First-principles data

crystal; space group; method; volume of the unit cell (4 atoms) [Å³]; volume per atom [Å³]
NaSe2Y; P-3m1; GGA-PBEsol; 101.6; 25.39